| Formula | Space group | Functional | ΔEf [eV/atom] |
|---|---|---|---|
| CrTi2ZrN4 | R3m | MACE-MPA-0 (machine-learned potential) | -1.4 |